First-principles data

According to r2SCAN, YAlO3 (Cmcm) has a conventional cell volume of 203.4 Å³ and a number of formula units Z of 4.
According to HSE06+D3, Cs2Ag2TiS4 (P42/mcm) has a unit cell volume (18 atoms) of 472.5 Å³.
At the PBE level, CsCl-type MgPd (Pm-3m) shows a volume of the unit cell (2 atoms) of 32.40 Å³ and a volume per atom of 16.20 Å³.
According to vdW-DF-cx, CsHBr2Cl2 (C2/m) has a unit cell volume (12 atoms) of 353.8 Å³ and a volume per atom of 29.48 Å³.